Simulation summary

1. Ti4Ru5Al (P4/mmm, No. 123): DFT-r2SCAN unscreened free-carrier plasma energy ħω_p 4.21 eV, smallest principal value of unscreened ħω_p 3.05 eV, energy of the lowest plasmon mode 14.89 eV, solar absorptance at zero transmittance 45 %, fraction of daylight transmitted by a 10-nm-thick film 11 %, energy width ΔE of the hyperbolic window 0.00 eV
2. Rb3ZrTe3 (C2/m): r2SCAN+rVV10 Rb 4p PDOS per atom integrated over occupied states 6.0, barycentre of the filled part of the Rb 4p band referenced to the valence band edge E_v -12.49 eV, Zr 4d PDOS per atom integrated over occupied states 3.0, barycentre of the filled part of the Zr 4d band referenced to the valence band edge E_v -2.19 eV, Te 5s PDOS per atom integrated over occupied states 1.8, barycentre of the filled part of the Te 5s band referenced to the valence band edge E_v -11.02 eV
3. Cu7Ag (I4/mmm): DFT-r2SCAN Cu 3d PDOS per atom integrated over occupied states 9.8, DOS-weighted average of E − E_F over occupied Cu 3d states -2.92 eV, Ag 4d PDOS per atom integrated over occupied states 9.8, DOS-weighted average of E − E_F over occupied Ag 4d states -5.48 eV
4. NaO4Cl (I-42m, No. 121): DFT-PBEsol (remark: doubtful) lowest ω_opt(Γ) (< 0 if imaginary) 116.0 cm^-1
5. Ni5AuZn4 (P4/mmm, No. 123): DFT-r2SCAN unscreened free-carrier plasma energy ħω_p 5.30 eV, smallest principal value of unscreened ħω_p 4.75 eV, energy of the lowest plasmon mode 12.89 eV, plasmonic quality factor −ε_1/ε_2 at 633 nm 0.55, solar absorptance at zero transmittance 36 %, fraction of daylight transmitted by a 10-nm-thick film 34 %
6. MgHf4In5(101) (P4/mmm, No. 123), thickness t = 12.2 Å: DFT-r2SCAN γ_surf 1.44 J m-2
7. Cu2AlTeSe2 (Cmc21, No. 36): DFT-r2SCAN CIELAB lightness L* 46, color coordinate a* 2, CIELAB b* (+ yellow, − blue) -14, C* (CIELAB color) 14
8. Y8PtSe4S3 (R-3m, No. 166): DFT-r2SCAN shear modulus 46.9 GPa, Young's modulus E 118 GPa, Poisson's coefficient ν 0.25, mass density 5.89 g/cc, modulus of hydrostatic compression 79.9 GPa, universal anisotropy index A^U 0.96
9. LaSc(BH4)6 (Fm-3): r2SCANh decomposition energy per H2 released 0.23 eV per molecule, mass loss as H2 in the first decomposition step 2.49 %
10. rubidium hydrogen selenate (RbHSeO4) (P1, No. 1): DFT-r2SCAN (remark: signs depend on the cell's orientation) piezo constant e31 -0.01 C/m², piezo constant e32 0.00 C/m², piezo constant e33 0.01 C/m², piezo constant e34 0.00 C/m², piezo constant e35 0.01 C/m², piezo constant e36 -0.01 C/m²
11. In2Al2Te3S3 (Cm, No. 8): HSE06+D3(BJ) formation energy per atom -0.61 eV atom⁻¹
12. BaRh(BO3)2 (R-3, No. 148): r2SCAN shifted to the HSE06 gap ordinary refractive index at 589 nm 2.40, index of refraction for c-polarized light (589 nm) 1.79
13. LiLuS2 (R-3m), -1.5% biaxial strain in the (0001) plane: PET-OMat-S (machine-learned potential) cell volume per atom 19.1 Å³/atom
14. Ba3In2P4 (C2/c): r2SCAN+rVV10 mass density 4.72 g/cc, E_compound − E_competing phases -24 meV per atom, cohesive energy per atom 3.93 eV atom⁻¹
15. NbRuRhIr (Pmmm, No. 47): DFT-r2SCAN Nb 4d PDOS per atom integrated over occupied states 4.1, DOS-weighted average of E − E_F over occupied Nb 4d states -3.15 eV, Ru 4d PDOS per atom integrated over occupied states 7.2, DOS-weighted average of E − E_F over occupied Ru 4d states -2.62 eV, Rh 4d PDOS per atom integrated over occupied states 8.2, DOS-weighted average of E − E_F over occupied Rh 4d states -3.06 eV
16. Pt7GaGe2Bi2 (I4/mmm, No. 139): DFT-r2SCAN CIELAB lightness L* 82, color coordinate a* -3, CIELAB b* (+ yellow, − blue) -1, C* (CIELAB color) 4